Computed values

monoclinic NiPd2RuSi4 in Pm, monoclinic by DFT-PBEsol -> ΔHf -0.6 eV atom⁻¹
cubic F6MgPd in Fm-3m, cubic by DFT-r2SCAN -> calculated Eg^dir 1.883 eV
BiRuO4 in Cmcm by DFT-r2SCAN -> bulk-to-shear modulus ratio 2.38, longitudinal sound velocity 5.15 km s⁻¹, transverse wave speed cT 2.67 km s⁻¹, Debye velocity 2.99 km s⁻¹, θD 379 K, κL,min 1.1 W m-1 K-1
trigonal OSc6Sn2 in P-3m1, trigonal by DFT-r2SCAN -> Fermi-level DOS projected onto Sc 3d orbitals (per eV per Sc atom) 0.74, Fermi-level DOS projected onto Sn 5s orbitals (per eV per Sn atom) 0.004, Fermi-level DOS projected onto Sn 5p orbitals (per eV per Sn atom) 0.084, Fermi-level DOS projected onto O 2p orbitals (per eV per O atom) 0.027
γ-O3U in I41/amd, tetragonal by r2SCAN shifted to the HSE06 gap with spin–orbit coupling -> zero-frequency electronic refractive index 2.05, high-frequency relative permittivity 4.20, refractive index at a wavelength of 589 nm 2.12, optical birefringence (λ → ∞) 0.000, birefringence (λ = 589 nm) 0.005, Abbe number Vd 20
TaP in I41md by DFT-r2SCAN -> rms vibrational amplitude of tantalum along a single axis at T = 298 K 0.049 Å, rms vibrational amplitude of phosphorus along a single axis at T = 298 K 0.056 Å
tetragonal Cu4MnSe4 in I-42m, tetragonal by DFT-r2SCAN -> bulk elastic modulus 68 GPa
CaPd2Ge2 in P4/nmm by DFT-r2SCAN -> imaginary dielectric function ε2 (interband only) at 0.5 eV 43, imaginary dielectric function ε2 (interband only) at 0.75 eV 61, imaginary dielectric function ε2 (interband only) at 1 eV 42, imaginary dielectric function ε2 (interband only) at 1.25 eV 30, imaginary dielectric function ε2 (interband only) at 1.5 eV 18, imaginary dielectric function ε2 (interband only) at 2 eV 9.9
triclinic C17H15ClO5 in P-1, triclinic by r2SCAN+rVV10 -> ΔE_hull 249 meV/atom, cohesive energy 5.03 eV atom⁻¹, mass per unit volume 1.54 g cm⁻³
cubic perovskite F3HgRb by DFT-r2SCAN -> electric field gradient Vzz at Rb 0.00 ×10²¹ V/m², electric field gradient Vzz at Hg 0.00 ×10²¹ V/m², electric field gradient Vzz at F 11.3 ×10²¹ V/m², F-site field-gradient asymmetry parameter 0.00
tetragonal Au3CaSc2 in P4/mmm, tetragonal by DFT-r2SCAN -> number of electrons in occupied 3d states per Sc atom 1.9, occupied Sc 3d band center relative to the Fermi level -2.46 eV, number of electrons in occupied 5d states per Au atom 9.6, occupied Au 5d band center relative to the Fermi level -5.07 eV
tetragonal Ir3NiSi2 in P-4m2, tetragonal by DFT-r2SCAN (remark: metallic, and in good metals electrons carry most of the heat) -> carrier thermal conductivity LσT at 300 K calculated with PBEsol 88 W m-1 K-1, bulk-to-shear modulus ratio 3.11, longitudinal sound velocity 5.13 km s⁻¹, transverse wave speed cT 2.43 km s⁻¹, Debye velocity 2.74 km s⁻¹, θD 337 K, κL,min 0.95 W m-1 K-1